r2SCAN predicts that BiRuTe in P2_1/c has a ΔE_hull of 0.0 meV per atom, an E_coh per atom of 3.84 eV atom⁻¹, a calculated density of 10.26 g/cc and a SOC-corrected formation energy of -0.181 eV atom⁻¹.

When Zn2Ge3O8 (ordered spinel, P4332) is measured, the density is 5.72 g/cm³ (X-ray density). r2SCAN predicts that Zn2Ge3O8 in C2/m has a ΔE_hull of 34 meV per atom, an E_coh per atom of 4.62 eV atom⁻¹ and a calculated density of 5.88 g/cc.

r²SCAN+U gives Na4NiPoO6 in P-1 a ΔE_hull of 0.0 meV per atom, a calculated density of 5.28 g/cc and a SOC-corrected formation energy of -1.480 eV atom⁻¹.

r²SCAN+rVV10 predicts that SnAtCl in Pnma has a ΔE_hull of 0.0 meV per atom, a calculated density of 6.12 g/cc and a SOC-corrected formation energy of -0.748 eV atom⁻¹.

r2SCAN predicts that AmSeS in P2_1/c (remark: One compound that might be among its lowest competing phases, Am10Se19 (structure by analogy, space group P4_2/n, with 58 atoms in its primitive cell), went uncalculated, so the energy above the hull may be too low) has a ΔE_hull of 0.0 meV per atom.

r²SCAN+rVV10 gives CH5N5O in Fdd2 a ΔE_hull of 155 meV per atom, an E_coh per atom of 4.13 eV atom⁻¹ and a calculated density of 1.65 g/cc.

r2SCAN gives Pb4HgF10 in R-3m a ΔE_hull of 5 meV per atom, an E_coh per atom of 3.73 eV atom⁻¹, a calculated density of 8.09 g/cc and a SOC-corrected formation energy of -2.259 eV atom⁻¹.

r2SCAN gives Na6CrP4 in P6_3mc a ΔE_hull of 49 meV per atom, an E_coh per atom of 2.59 eV atom⁻¹ and a calculated density of 2.12 g/cc.

r2SCAN gives Zr2ON2 in P1 a ΔE_hull of 0.0 meV per atom, an E_coh per atom of 7.16 eV atom⁻¹ and a calculated density of 5.76 g/cc.

r²SCAN+U predicts that NaCuPdF6 in P4_2nm has a ΔE_hull of 50 meV per atom and a calculated density of 4.56 g/cc.

r2SCAN predicts that Sc2Hf2O7 in C2/m has a ΔE_hull of 169 meV per atom, an E_coh per atom of 7.36 eV atom⁻¹, a calculated density of 5.82 g/cc and a SOC-corrected formation energy of -3.657 eV atom⁻¹.

r²SCAN+rVV10 predicts that TaP2NCl12 in C2/c has a ΔE_hull of 0.0 meV per atom, an E_coh per atom of 3.43 eV atom⁻¹, a calculated density of 2.77 g/cc and a SOC-corrected formation energy of -1.176 eV atom⁻¹.

r²SCAN+rVV10 predicts that CsYPuBr6 in P-31c has a ΔE_hull of 54 meV per atom, an E_coh per atom of 3.96 eV atom⁻¹, a calculated density of 4.25 g/cc and a SOC-corrected formation energy of -1.954 eV atom⁻¹.

r²SCAN+rVV10 predicts that Rb6At2Cl3 in C2/m has a ΔE_hull of 53 meV per atom, a calculated density of 3.42 g/cc and a SOC-corrected formation energy of -1.701 eV atom⁻¹.

r2SCAN predicts that CeLuCu2O2S2 in P4mm has a ΔE_hull of 75 meV per atom, an E_coh per atom of 5.64 eV atom⁻¹ and a calculated density of 7.24 g/cc.

r2SCAN predicts that Ag2Cu(NO3)4 in P-1 has a ΔE_hull of 0.0 meV per atom, an E_coh per atom of 3.65 eV atom⁻¹ and a calculated density of 3.67 g/cc.